At the HSE06 with spin-orbit coupling level, Bi3PTe2Br2 (R3m) shows a share of the conduction edge's spins on one axis in HSE06 of 50 %, a spin splitting at the conduction edge in HSE06 of 245 meV, a band gap with spin-orbit coupling in HSE06 of 0.07 eV, a spin splitting at the valence edge in HSE06 of 209 meV, a linear coefficient of the conduction edge's spin splitting in HSE06 of 3.30 eV Å and an overall share of the conduction edge's spins on one axis in HSE06 of 50 %.